Computed values

BaZrS$_3$ (Cmmm) by MACE-MPA-0 (machine-learned potential) -> unit cell volume (20 atoms) 518.5 Å³